{"compound": "Pd6NiSn", "space_group": "P4/mmm", "method": "SevenNet-0 (machine-learned potential)", "cell volume [Å³]": 124.0, "number of formula units Z": 1, "volume per atom [Å³]": 15.50}
{"compound": "LiTiRuSb", "space_group": "F-43m", "method": "r2SCAN", "cell volume V [Å³]": 243.0, "number of atoms in the cell": 16}
{"compound": "YScAlN3", "space_group": "Amm2", "method": "r2SCAN", "unit cell volume [Å³]": 289.3, "number of formula units Z": 4}
{"compound": "high-pressure clinoenstatite (MgSiO3)", "space_group": "C2/c", "method": "r2SCAN", "cell volume [Å³]": 403.6, "number of atoms in the cell": 40}
{"compound": "A-type Pr2O3", "space_group": "P-3m1", "method": "rev-vdW-DF2", "cell volume (Z = 1) [Å³]": 79.30, "volume per atom [Å³]": 15.86}
{"compound": "NbI2F2", "space_group": "Immm", "method": "r2SCAN+rVV10", "conventional cell volume [Å³]": 512.2, "number of formula units Z": 4}
{"compound": "ZrPt5", "space_group": "Cmmm", "method": "PBEsol", "cell volume [Å³]": 188.3, "number of formula units Z": 2}
{"compound": "Mn2AuIn", "space_group": "P4/mmm", "method": "MACE-MPA-0 (machine-learned potential)", "unit cell volume (Z = 1) [Å³]": 68.41}
{"compound": "Mn16O48ICl15", "space_group": "Pm", "method": "HSE06+D3", "volume of the unit cell [Å³]": 1429, "number of atoms in the cell": 80}
{"compound": "HfTi2GeO8", "space_group": "Cmmm", "method": "r2SCAN+rVV10", "volume of the unit cell (Z = 2) [Å³]": 254.1}
{"compound": "Ti4MoV3C4", "space_group": "R3m", "method": "PBEsol", "unit cell volume (hexagonal axes) [Å³]": 428.3, "number of formula units Z": 3}
{"compound": "KPbSb", "space_group": "P63mc", "method": "PBEsol", "cell volume V (Z = 2) [Å³]": 223.6}
{"compound": "MgZnSiO4", "space_group": "I212121", "method": "PBEsol", "unit-cell volume (28 atoms) [Å³]": 316.5}
{"compound": "LiMnOs3", "space_group": "P-3m1", "method": "r2SCAN", "unit-cell volume (Z = 4) [Å³]": 291.4}
{"compound": "berndtite (SnS2)", "space_group": "P-3m1", "method": "rev-vdW-DF2", "conventional cell volume (Z = 1) [Å³]": 69.02}
{"compound": "TiAu4", "space_group": "I4/m", "method": "LDA", "volume of the conventional unit cell (Z = 2) [Å³]": 161.8, "volume per atom [Å³]": 16.18}
{"compound": "Rb5Hg19", "space_group": "I4/m", "method": "r2SCAN", "conventional cell volume [Å³]": 1510, "number of formula units Z": 2}
{"compound": "Zn4GeSiO8", "space_group": "I-4", "method": "PBE", "conventional cell volume (28 atoms) [Å³]": 340.7, "volume per atom [Å³]": 12.17}
{"compound": "BaIn2Ga2", "space_group": "I4/mmm", "method": "r2SCAN", "cell volume (Z = 2) [Å³]": 258.7}
{"compound": "Ti2Al", "space_group": "P63/mmc", "method": "r2SCAN", "unit cell volume (Z = 2) [Å³]": 98.74}
{"compound": "Li3MgNi4O8", "space_group": "R-3m", "method": "r2SCAN", "unit cell volume (hexagonal axes) [Å³]": 410.4, "number of formula units Z": 3}
{"compound": "InGaAl2Se6", "space_group": "Cm", "method": "rev-vdW-DF2", "cell volume [Å³]": 495.7, "number of formula units Z": 2, "volume per atom [Å³]": 24.78}
{"compound": "Ga2TeSe", "space_group": "P-6m2", "method": "BLYP+D3(BJ)", "remark": "doubtful: it relaxed to a cell whose proportions differ from the given one's by over 8%", "unit cell volume [Å³]": 216.7, "number of atoms in the cell": 8, "volume per atom [Å³]": 27.08}
{"compound": "ScBeGe", "space_group": "P63/mmc", "method": "r2SCAN", "conventional cell volume [Å³]": 93.42, "number of atoms in the cell": 6}
{"compound": "Rb4Pb2Zr3O7", "space_group": "P-1", "method": "r2SCAN", "unit cell volume [Å³]": 1644, "number of formula units Z": 4, "volume per atom [Å³]": 25.68}
{"compound": "zinc-blende MgSe", "space_group": "F-43m", "method": "r2SCAN", "unit cell volume [Å³]": 209.4, "number of formula units Z": 4}
{"compound": "BN", "space_group": "P63mc", "method": "optB86b-vdW", "cell volume [Å³]": 71.36, "number of atoms in the cell": 8, "volume per atom [Å³]": 8.920}
{"compound": "HfZr3Se2S6", "space_group": "C2", "method": "LDA", "unit cell volume [Å³]": 542.3, "number of formula units Z": 2}
{"compound": "Zn2SiGeSe6", "space_group": "R3", "method": "HSE06+D3(BJ)", "unit cell volume (hexagonal axes, 30 atoms) [Å³]": 619.9, "volume per atom [Å³]": 20.66}
{"compound": "SbS2", "space_group": "C2/m", "method": "rVV10", "unit cell volume (Z = 4) [Å³]": 311.6}
{"compound": "Nd14Cu2P6S7", "space_group": "P63/mmc", "method": "r2SCAN", "unit cell volume (58 atoms) [Å³]": 1411}
{"compound": "MgTaVO2F8", "space_group": "Cm", "method": "vdW-DF", "unit cell volume [Å³]": 394.1, "number of atoms in the cell": 26}